With rev-vdW-DF2, we obtain for ZrSnS2Se2 (P3m1) a cell volume of 147.7 Å³, a number of formula units Z of 1 and a volume per atom of 24.61 Å³.
Calculations on rock-salt SrSe (Fm-3m) with r²SCAN+D3(BJ) yield a unit cell volume (8 atoms) of 242.6 Å³.
Calculations on Mn2GaAlIn2 (P4mm) with r2SCAN meta-GGA (remark: not the ground state) yield a cell volume V of 111.6 Å³ and a number of atoms in the cell of 6.
With r2SCAN meta-GGA, we obtain for RuNiAg5Al (Pmm2) a unit cell volume (8 atoms) of 125.5 Å³.